First-principles data

| Formula | Symmetry | Theory | Remark | Result |
|---|---|---|---|---|
| Tl2Pd4Na3 | Immm, No. 71 | r2SCAN | - | unit cell volume (18 atoms) 413.5 Å³ |
| Ba2ZrSnO6 | P4/mmm | PBEsol | - | cell volume (10 atoms) 143.0 Å³ |
| Sr2AsBr | I41/amd, No. 141 | PBEsol | - | cell volume (16 atoms) 504.9 Å³ |
| PdHfSb | P-62m, No. 189 | N12 | - | unit cell volume (9 atoms) 168.9 Å³ |
| Sn2ZrHfS8 | C2/m, No. 12 | PBEsol | - | unit-cell volume 550.5 Å³; number of formula units Z 2; volume per atom 22.94 Å³ |
| Na2VCO7P | P21, No. 4 | r²SCAN+U | - | conventional cell volume (Z = 2) 296.2 Å³; volume per atom 12.34 Å³ |
| MgEu4Ba | P4/mmm, No. 123 | PBEsol | - | volume of the conventional unit cell 230.1 Å³; number of formula units Z 1 |
| manganous oxide (MnO) | C2/m, No. 12 | PBE | - | unit-cell volume (Z = 10) 211.8 Å³; volume per atom 10.59 Å³ |
| Co3Ru3MoTi | P-4m2, No. 115 | SevenNet-0 (machine-learned potential) | - | unit-cell volume 104.2 Å³; number of formula units Z 1; volume per atom 13.02 Å³ |
| Au2PtLa8 | C2/m, No. 12 | r2SCAN | - | unit cell volume (22 atoms) 679.1 Å³ |
| TiMgTe2 | P63/mmc, No. 194 | r²SCANh | - | volume of the conventional unit cell (Z = 2) 189.3 Å³; volume per atom 23.67 Å³ |
| W3MnB8 | Fmmm, No. 69 | r2SCAN | not the ground state | cell volume 416.2 Å³; number of formula units Z 4 |
| Ga2ZnCa | R-3m, No. 166 | r²SCAN-L | - | unit cell volume (hexagonal axes, Z = 3) 250.3 Å³; volume per atom 20.86 Å³ |
| LiKH2O2 | C2, No. 5 | PBE+D3(BJ) | - | unit cell volume 151.7 Å³; number of atoms in the cell 12 |
| MgRh6Si4 | P-6m2 | PBEsol | - | volume of the conventional unit cell (Z = 1) 152.9 Å³ |
| CdZn2S3 | Imm2 | PBEsol | - | volume of the conventional unit cell 254.1 Å³; number of atoms in the cell 12 |